Computed values

Within HSE06 hybrid DFT, BaSiS₃ [C2/m] is found to have a cell volume V (20 atoms) of 513.5 Å³.

Within PBE+D3(BJ), HfSSe [P6̄m2] is found to have a unit-cell volume (6 atoms) of 136.6 Å³ and a volume per atom of 22.77 Å³.

Al7As2Sb5 [R3m] was studied in HSE06 hybrid DFT, where its unit-cell volume (hexagonal axes, 42 atoms) equals 1154 Å³ and its volume per atom equals 27.48 Å³.

HfSnC2 [P-4m2] was studied in DFT (PBEsol), where its volume of the conventional unit cell equals 63.64 Å³, its number of formula units Z equals 1 and its volume per atom equals 15.91 Å³.

GaAl₅PAs₅ [P3m1] was studied in DFT (PBE), where its conventional cell volume (12 atoms) equals 221.1 Å³ and its volume per atom equals 18.43 Å³.

CoAg₂Cu₅ [P3m1] was studied in PET-OMat-S (machine-learned potential), where its unit cell volume (8 atoms) equals 106.8 Å³.

Within r2SCAN meta-GGA, ZrSnSi₂O₈ [Pm] is found to have a unit cell volume of 121.0 Å³ and a number of formula units Z of 1.

carbon disulphide [Cmce] was studied in r²SCAN+D3(BJ), where its volume of the conventional unit cell (12 atoms) equals 308.8 Å³.